compound, space group, system, method, remark, result
LuPt2Si, #62, dilute limit of Fe doping, DFT (r2SCAN), it replaces Si, heat of solution at saturation 0.75 eV; change of volume 2.0 Å³ per solute atom; solute moment 3.2 μB
h-BN, #194, interstitial H atom neighboring B on the N site, DFT (r2SCAN), -, transition level above valence band (+1/0) 0.43 eV; transition level above valence band (0/-1) 2.31 eV
interface between a-AlO1.29N0.14 and monolayer MoS2, -, -, dielectric-dependent PBE0, a learned potential made the glass; this method failed its lab check, theoretical insulator gap 6.480 eV
Zn2Pt3O8, C2/m, -, r2SCAN with spin–orbit coupling, -, "undoped Seebeck coefficient (best conducting, 900 K) -699 μV/K; undoped Seebeck coefficient (second, 900 K) -190 μV/K; undoped Seebeck coefficient (third, 900 K) -212 μV/K"
BaPbSi2O6, #63, negative charge carriers (e⁻), r2SCAN with spin–orbit coupling, -, Seebeck coefficient at 600 K (doping 1e+18 per cm³) -694 μV/K; Seebeck coefficient at 600 K (doping 1e+19 per cm³) -495 μV/K; Seebeck coefficient at 600 K (doping 1e+20 per cm³) -297 μV/K; Seebeck coefficient at 600 K (doping 1e+21 per cm³) -99 μV/K
YAgS2, P2/m, -, DFT (r2SCAN), -, elastic constant (C11) 95.7 GPa; elastic constant (C12) 50.1 GPa; elastic constant (C13) 33.4 GPa; elastic constant (C22) 121 GPa; elastic constant (C23) 38.8 GPa; elastic constant (C33) 98.0 GPa
Ti3CS, Cmcm, -, DFT (r2SCAN), -, shear modulus 109 GPa; Young's modulus 270 GPa
hexagonal ZnTiO3, -, +1% uniaxial strain along [0001], HSE06+BSE, -, binding energy of the lowest direct exciton 0.419 eV; energy of the lowest bright exciton 4.452 eV; refractive index at 589 nm with excitons 2.392